Calculated properties

formula & space group & functional & remark & formation energy per atom [eV atom⁻¹] & experimental value \\
\hline
AlCu₄Y₂Si₃ & P4̄m2, No. 115 & r²SCAN & - & -0.60 & - \\
HgAg₂GeTe₄ & Pmn2₁, No. 31 & GGA-PBEsol & - & -0.06 & - \\
Ag2CuTiO4 & P2/m & r2SCAN+U & - & -1.52 & - \\
C₈H₁₀Br₂Cl₄N₆O₂Pd & P1̄, No. 2 & r2SCAN+rVV10 & - & -0.40 & - \\
Rh₅Ti₂P & Pbam, No. 55 & r²SCAN & - & -0.88 & - \\
MnBr2·4H2O & P21/c & r2SCAN+U+rVV10 & - & -1.14 & formation enthalpy -367.5 kcal/mol for MnBr2(H2O)4, or -1.062 eV/atom (298 K) \\
Ni₂Te & P6₃/mmc, No. 194 & SOGGA & - & -0.01 & - \\
VOBr2 & Immm & r2SCAN+U+rVV10 & - & -1.45 & - \\
NbRh₃Ba₄O₁₂ & R3̄m, No. 166 & r²SCAN & - & -2.29 & - \\
HfTi5Cr6Ge6 & P21/m & r²SCAN & - & -0.45 & - \\
AlBiPAs & Cc, No. 9 & DFT-LDA & - & -0.10 & - \\
C₉H₂₀N₂O₄ & Cmc2₁, No. 36 & r2SCAN+rVV10 & - & -0.30 & - \\
YLu3Cu4C4 & I-42m & optPBE-vdW & doubtful: it includes the strain energy of another functional's geometry & -0.26 & - \\
Co₃Zr₄Ge & Pm, No. 6 & r²SCAN & - & -0.36 & - \\
In₂AuCuS₄ & Fmm2, No. 42 & r²SCAN & - & -0.54 & - \\
SnCu₂Ca₂ & Cmmm, No. 65 & WC & doubtful: it includes the strain energy of another functional's geometry & -0.34 & - \\